B2 TaRu by DFT (r2SCAN) => volume of the conventional unit cell (2 atoms) 31.52 Å³, volume per atom 15.76 Å³
Ge5Si3 (Pmm2) by MACE-MPA-0 (machine-learned potential) => unit cell volume 176.5 Å³, number of formula units Z 1, volume per atom 22.06 Å³
K3NbS4 (I-43m, no. 217) by r²SCAN+D3 => cell volume 449.8 Å³, number of atoms in the cell 16, volume per atom 28.11 Å³
WSeO6 (Fm-3m, no. 225) by DFT-PBEsol => unit cell volume 387.5 Å³, number of atoms in the cell 32
Zn4MnOS4 (Cm, no. 8) by DFT (r2SCAN) => conventional cell volume 360.6 Å³, number of atoms in the cell 20, volume per atom 18.03 Å³
GeSi2O6 (C2) by rigid-ion Morse (force field) => volume of the unit cell (Z = 2) 247.3 Å³
Cu2Ga2TeS3 (C2, no. 5) by r²SCAN+rVV10 => conventional cell volume 324.8 Å³, number of atoms in the cell 16
PbTi2O6 (P-31m) by r²SCANh => unit cell volume 101.5 Å³, number of atoms in the cell 9
YAsO (P4/nmm, no. 129) by DFT (r2SCAN) => unit cell volume (6 atoms) 110.1 Å³, volume per atom 18.35 Å³
Sc3Al2As3Se3 (Pmm2, no. 25) by rMS-RPBEl => cell volume V 323.8 Å³, number of formula units Z 1, volume per atom 29.43 Å³
Nb3WSeTe7 (R3m, no. 160) by rev-vdW-DF2 => unit cell volume (hexagonal axes) 919.5 Å³, number of formula units Z 3
SrGeTeS6 (P312, no. 149) by DFT-PBE => unit cell volume (9 atoms) 229.8 Å³
Pb2ReO4F3 (Pmn21, no. 31) by r²SCAN+rVV10 => unit cell volume (Z = 2) 313.0 Å³
lanthanum orthoferrite (LaFeO3) by DFT-PBEsol => volume of the conventional unit cell 223.4 Å³, number of atoms in the cell 20
ilmenite-type CdSnO3 by DFT-PBEsol => unit cell volume (hexagonal axes) 387.7 Å³, number of atoms in the cell 30
Sc12Co6Sb (Im-3, no. 204) by DFT (r2SCAN) => unit-cell volume 725.0 Å³, number of formula units Z 2
WMo2 (Fmmm, no. 69) by PET-OMat-S (machine-learned potential) => cell volume (12 atoms) 191.1 Å³, volume per atom 15.92 Å³
LaScTa2O8 (C2, no. 5) by MACE-MPA-0 (machine-learned potential) => volume of the conventional unit cell (Z = 2) 307.9 Å³
HfZr2TiS6O2 (C2, no. 5) by WC => volume of the unit cell 510.7 Å³, number of formula units Z 2
fcc Ag by DFT (LDA) => unit-cell volume (4 atoms) 63.89 Å³
NbMnGe (P-62m) by DFT (r2SCAN) => conventional cell volume 138.5 Å³, number of atoms in the cell 9
HfTiZrSn (P4mm, no. 99) by DFT (LDA) => unit cell volume 78.51 Å³, number of formula units Z 1
weberite-type La3TaO7 (Cmcm) by DFT (r2SCAN) => conventional cell volume 660.4 Å³, number of atoms in the cell 44
Ni3Bi2Se2 (C2/m, no. 12) by DFT (r2SCAN) => conventional cell volume 546.0 Å³, number of formula units Z 4
SrScInSnO6 (R3, no. 146) by DFT-PBEsol => unit cell volume (hexagonal axes, Z = 3) 395.3 Å³
SnSi4C (P3m1, no. 156) by BEEF-vdW => volume of the conventional unit cell 224.5 Å³, number of formula units Z 2
Li3NbO4 (I-43m) by hybrid DFT (HSE06) => unit-cell volume (64 atoms) 590.1 Å³
InZrSbO6 (P21, no. 4) by r²SCAN+rVV10 => conventional cell volume 866.2 Å³, number of formula units Z 8
WRu3 (I4/mmm, no. 139) by MACE-MPA-0 (machine-learned potential) => unit cell volume (8 atoms) 115.9 Å³
TlIn(PO4)F (Pna21, no. 33) by hybrid DFT (HSE06) => cell volume V 1010 Å³, number of formula units Z 8, volume per atom 15.78 Å³
rock salt GaN by CHGNet 0.3.0 (machine-learned potential) => unit cell volume 78.24 Å³, number of formula units Z 4
langasite-type Ba3Ga3TaSi2O14 by DFT (r2SCAN) => volume of the unit cell 328.0 Å³, number of atoms in the cell 23